First-principles data

With r²SCAN+rVV10, for the best-conducting or the mean polarisation, we obtain for Na3Cu4Se4 (C2/m) a first plasmon energy E_p (best-conducting or mean polarisation) of 1.61 eV.

With r²SCAN, we obtain for Ca2GaTaO6 (R-3) a V/N of 11.5 Å3/atom.